Calculated properties

[r2SCAN with spin–orbit coupling] Cu2BeSnS4 (space group I-42m), electrons (remark: The undoped crystal's own electrons and holes change the coefficient by 10 μV/K or more up to 10¹⁸ per cm³ at 600 K and up to 10¹⁹ at 900 K, and the second set's often at heavier doping and lower temperature too. Those values hang on the gap, and on giving electrons and holes the same relaxation time. r2SCAN usually makes a gap too narrow. HSE06 gives these bands a gap of 1.16 eV): 600 K Seebeck coefficient when doped to 1e+18 carriers per cubic centimeter = -250 μV/K, 600 K Seebeck coefficient when doped to 1e+19 carriers per cubic centimeter = -279 μV/K, 600 K Seebeck coefficient when doped to 1e+20 carriers per cubic centimeter = -167 μV/K, 600 K Seebeck coefficient when doped to 1e+21 carriers per cubic centimeter = -60 μV/K
[r2SCAN with spin–orbit coupling] CaCl2·2H2O (space group Pbcn), holes: 600 K Seebeck coefficient when doped to 1e+18 carriers per cubic centimeter = 819 μV/K, 600 K Seebeck coefficient when doped to 1e+19 carriers per cubic centimeter = 620 μV/K, 600 K Seebeck coefficient when doped to 1e+20 carriers per cubic centimeter = 422 μV/K, 600 K Seebeck coefficient when doped to 1e+21 carriers per cubic centimeter = 220 μV/K
[r2SCAN with spin–orbit coupling] ordered Hf0.5Zr0.5GeO4 (space group I-4m2, tetragonal), p-type carriers: 600 K Seebeck coefficient when doped to 1e+18 carriers per cubic centimeter = 808 μV/K, 600 K Seebeck coefficient when doped to 1e+19 carriers per cubic centimeter = 610 μV/K, 600 K Seebeck coefficient when doped to 1e+20 carriers per cubic centimeter = 413 μV/K, 600 K Seebeck coefficient when doped to 1e+21 carriers per cubic centimeter = 224 μV/K
[r2SCAN with spin–orbit coupling] V2O5 (space group C2/m, monoclinic), p-type carriers: 600 K Seebeck coefficient when doped to 1e+18 carriers per cubic centimeter = 813 μV/K, 600 K Seebeck coefficient when doped to 1e+19 carriers per cubic centimeter = 614 μV/K, 600 K Seebeck coefficient when doped to 1e+20 carriers per cubic centimeter = 416 μV/K, 600 K Seebeck coefficient when doped to 1e+21 carriers per cubic centimeter = 220 μV/K
[HSE06 with spin–orbit coupling] Cu2MgSnTe4 (space group I-42m, tetragonal), conduction electrons: 600 K Seebeck coefficient when doped to 1e+18 carriers per cubic centimeter = -506 μV/K, 600 K Seebeck coefficient when doped to 1e+19 carriers per cubic centimeter = -312 μV/K, 600 K Seebeck coefficient when doped to 1e+20 carriers per cubic centimeter = -144 μV/K, 600 K Seebeck coefficient when doped to 1e+21 carriers per cubic centimeter = -61 μV/K
[HSE06 with spin–orbit coupling] IrSb2 (space group P2_1/c, monoclinic), p-type carriers: 600 K Seebeck coefficient when doped to 1e+18 carriers per cubic centimeter = 591 μV/K, 600 K Seebeck coefficient when doped to 1e+19 carriers per cubic centimeter = 397 μV/K, 600 K Seebeck coefficient when doped to 1e+20 carriers per cubic centimeter = 207 μV/K, 600 K Seebeck coefficient when doped to 1e+21 carriers per cubic centimeter = 80 μV/K
[r2SCAN with spin–orbit coupling] Bi2Ge2Se5 (space group P-3m1, trigonal), conduction electrons (remark: The undoped crystal's own electrons and holes change the coefficient by 10 μV/K or more up to 10¹⁹ per cm³ at 600 K and up to 10²⁰ at 900 K, and the second set's often at heavier doping and lower temperature too. Those values, of which some even have their sign reversed, hang on the gap, and on giving electrons and holes the same relaxation time. r2SCAN usually makes a gap too narrow. HSE06 gives these bands a gap of 0.39 eV): 600 K Seebeck coefficient when doped to 1e+18 carriers per cubic centimeter = 34 μV/K, 600 K Seebeck coefficient when doped to 1e+19 carriers per cubic centimeter = -198 μV/K, 600 K Seebeck coefficient when doped to 1e+20 carriers per cubic centimeter = -125 μV/K
[r2SCAN with spin–orbit coupling] AsSe2 (space group C2, monoclinic), p-type carriers: 600 K Seebeck coefficient when doped to 1e+18 carriers per cubic centimeter = 617 μV/K, 600 K Seebeck coefficient when doped to 1e+19 carriers per cubic centimeter = 420 μV/K, 600 K Seebeck coefficient when doped to 1e+20 carriers per cubic centimeter = 228 μV/K, 600 K Seebeck coefficient when doped to 1e+21 carriers per cubic centimeter = 81 μV/K
[r2SCAN with spin–orbit coupling] cubic BaBiO3 (space group Fm-3m, cubic), p-type carriers (remark: The undoped crystal's own electrons and holes change the coefficient by 10 μV/K or more up to 10²⁰ per cm³ at 300 K, up to 10²¹ at 600 K and up to 10²¹ at 900 K, and the second set's often at heavier doping and lower temperature too. Those values, of which some even have their sign reversed, hang on the overlap, and on giving electrons and holes the same relaxation time. r2SCAN can close a real gap. HSE06 gives these bands a gap of 0.26 eV): 600 K Seebeck coefficient when doped to 1e+18 carriers per cubic centimeter = 2 μV/K, 600 K Seebeck coefficient when doped to 1e+19 carriers per cubic centimeter = 6 μV/K, 600 K Seebeck coefficient when doped to 1e+20 carriers per cubic centimeter = 42 μV/K, 600 K Seebeck coefficient when doped to 1e+21 carriers per cubic centimeter = 87 μV/K
[HSE06 with spin–orbit coupling] CdAlAsSe (space group R3m, rhombohedral), p-type carriers: 600 K Seebeck coefficient when doped to 1e+18 carriers per cubic centimeter = 558 μV/K, 600 K Seebeck coefficient when doped to 1e+19 carriers per cubic centimeter = 365 μV/K, 600 K Seebeck coefficient when doped to 1e+20 carriers per cubic centimeter = 201 μV/K, 600 K Seebeck coefficient when doped to 1e+21 carriers per cubic centimeter = 84 μV/K
[HSE06 with spin–orbit coupling] RbH5P2O8 (space group C2/c, monoclinic), p-type carriers (remark: The holes are so heavy that they may hop rather than move in bands, which the calculation assumes): 600 K Seebeck coefficient when doped to 1e+18 carriers per cubic centimeter = 852 μV/K, 600 K Seebeck coefficient when doped to 1e+19 carriers per cubic centimeter = 654 μV/K, 600 K Seebeck coefficient when doped to 1e+20 carriers per cubic centimeter = 455 μV/K, 600 K Seebeck coefficient when doped to 1e+21 carriers per cubic centimeter = 256 μV/K
[HSE06 with spin–orbit coupling] Y3Pd2Si3 (space group Cmcm, orthorhombic), p-type carriers: 600 K Seebeck coefficient when doped to 1e+18 carriers per cubic centimeter = 6 μV/K, 600 K Seebeck coefficient when doped to 1e+19 carriers per cubic centimeter = 6 μV/K, 600 K Seebeck coefficient when doped to 1e+20 carriers per cubic centimeter = 6 μV/K
[HSE06 with spin–orbit coupling] BaLaCuTeSe2 (space group Cmcm, orthorhombic), conduction electrons: 600 K Seebeck coefficient when doped to 1e+18 carriers per cubic centimeter = -519 μV/K, 600 K Seebeck coefficient when doped to 1e+19 carriers per cubic centimeter = -322 μV/K, 600 K Seebeck coefficient when doped to 1e+20 carriers per cubic centimeter = -143 μV/K
[r2SCAN with spin–orbit coupling] BaSrZnAs2 (space group Cmc2_1, orthorhombic), conduction electrons (remark: The undoped crystal's own electrons and holes change the coefficient by 10 μV/K or more up to 10¹⁸ per cm³ at 900 K, and the second set's often at heavier doping and lower temperature too. Those values hang on the gap, and on giving electrons and holes the same relaxation time. r2SCAN usually makes a gap too narrow. HSE06 gives these bands a gap of 1.08 eV): 600 K Seebeck coefficient when doped to 1e+18 carriers per cubic centimeter = -504 μV/K, 600 K Seebeck coefficient when doped to 1e+19 carriers per cubic centimeter = -310 μV/K, 600 K Seebeck coefficient when doped to 1e+20 carriers per cubic centimeter = -135 μV/K, 600 K Seebeck coefficient when doped to 1e+21 carriers per cubic centimeter = -42 μV/K
[HSE06 with spin–orbit coupling] BaAl2Te4 (space group Cccm, orthorhombic), conduction electrons: 600 K Seebeck coefficient when doped to 1e+18 carriers per cubic centimeter = -436 μV/K, 600 K Seebeck coefficient when doped to 1e+19 carriers per cubic centimeter = -243 μV/K, 600 K Seebeck coefficient when doped to 1e+20 carriers per cubic centimeter = -89 μV/K
[r2SCAN with spin–orbit coupling] CuNbO3 (space group P2_1/c, monoclinic), p-type carriers (remark: The undoped crystal's own electrons and holes change the coefficient by 10 μV/K or more up to 10¹⁸ per cm³ at 600 K and up to 10²⁰ at 900 K, and the second set's often at heavier doping and lower temperature too. Those values, of which some even have their sign reversed, hang on the gap, and on giving electrons and holes the same relaxation time. r2SCAN usually makes a gap too narrow. HSE06 gives these bands a gap of 1.80 eV): 600 K Seebeck coefficient when doped to 1e+18 carriers per cubic centimeter = 544 μV/K, 600 K Seebeck coefficient when doped to 1e+19 carriers per cubic centimeter = 597 μV/K, 600 K Seebeck coefficient when doped to 1e+20 carriers per cubic centimeter = 402 μV/K, 600 K Seebeck coefficient when doped to 1e+21 carriers per cubic centimeter = 205 μV/K